compound	space group	method	cell volume (Z = 1) [Å³]
intermetallic Ta8MnMo	P-1, no. 2	AM05	166.1